Calculated properties

We ran r2SCAN+U on AlFe3O6 (R32, rhombohedral) and found that its unit cell volume (hexagonal axes) is 584.4 Å³, its number of atoms in the cell is 60 and its volume per atom is 9.740 Å³.
When diamond-cubic Ge (Fd-3m) is calculated with DFT (LDA), the unit cell volume (8 atoms) is 174.6 Å³ and the volume per atom is 21.82 Å³.
When In5Ru4Fe (P4/mmm, tetragonal) is calculated with MACE-MPA-0 (machine-learned potential), the unit cell volume (Z = 1) is 169.7 Å³.
We ran LAK on Heusler Rh2CuSn (Fm-3m) and found that its unit cell volume is 246.6 Å³ and its number of formula units Z is 4.
When Cd5MgSSe5 (P3m1) is calculated with DFT (r2SCAN), the unit cell volume is 334.3 Å³ and the number of formula units Z is 1.
We ran PET-MAD-S 1.6 (machine-learned potential) on Si2SeO3 (C2, monoclinic) and found that its unit cell volume (Z = 2) is 211.9 Å³.
We ran DFT (LDA) on SnPb (Pm-3m, cubic) and found that its unit cell volume (Z = 1) is 55.61 Å³.
When CrMoV2 (Fm-3m, cubic) is calculated with hybrid DFT (HSE06), the unit cell volume is 208.3 Å³, the number of atoms in the cell is 16 and the volume per atom is 13.02 Å³.
We ran DFT (r2SCAN) on RuThGe2 (P2_1/m, monoclinic) and found that its unit cell volume (Z = 2) is 160.2 Å³ and its volume per atom is 20.03 Å³.
When Al2SeS (P-6m2, hexagonal) is calculated with PET-OMat-S+D3(BJ) (machine-learned potential), the unit cell volume (8 atoms) is 182.9 Å³.
When Zr2RuPtSb2 (R3m) is calculated with DFT (r2SCAN), the unit cell volume (hexagonal axes, 18 atoms) is 382.7 Å³.
We ran DFT (r2SCAN) on Ru2BeO (P3m1) and found that its unit cell volume (Z = 4) is 166.1 Å³.
We ran DFT-PBEsol on Rb4CsI4Cl (Immm, orthorhombic) and found that its unit cell volume is 937.3 Å³ and its number of formula units Z is 2.
When Na3O4F (I4/mmm, tetragonal) is calculated with hybrid DFT (HSE06), the unit cell volume is 193.9 Å³, the number of atoms in the cell is 16 and the volume per atom is 12.12 Å³.
When BiZnS2I (C2/m, monoclinic) is calculated with DFT (r2SCAN), the unit cell volume (20 atoms) is 504.4 Å³.
We ran WC on cotunnite-type CaCl2 and found that its unit cell volume (12 atoms) is 263.5 Å³ and its volume per atom is 21.96 Å³.
We ran DFT (r2SCAN) on Al4Hf5 (P6_3/mcm, hexagonal) and found that its unit cell volume (Z = 2) is 344.0 Å³.
We ran DFT-PBE on Ga2Ni3Sb2 (C2/m, monoclinic) and found that its unit cell volume is 241.9 Å³ and its number of formula units Z is 2.
When BiCa2K2As (P4mm, tetragonal) is calculated with DFT-PBEsol, the unit cell volume (6 atoms) is 216.2 Å³.
We ran hybrid DFT (HSE06) on Bi7SbP6Se2 (Cm, monoclinic) and found that its unit cell volume (Z = 2) is 842.5 Å³ and its volume per atom is 26.33 Å³.
When Bi3PbTaHf3 (R3, rhombohedral) is calculated with DFT (r2SCAN), the unit cell volume (hexagonal axes, 24 atoms) is 555.6 Å³.
When InS (Pnnm, orthorhombic) is calculated with DFT (r2SCAN), the unit cell volume is 198.7 Å³ and the number of atoms in the cell is 8.
When SnAg3 (Pmmn, orthorhombic) is calculated with DFT-PBEsol, the unit cell volume (8 atoms) is 145.1 Å³ and the volume per atom is 18.14 Å³.
When CsAcSe2O8 (P-3, trigonal) is calculated with DFT (r2SCAN), the unit cell volume is 254.0 Å³, the number of formula units Z is 1 and the volume per atom is 21.17 Å³.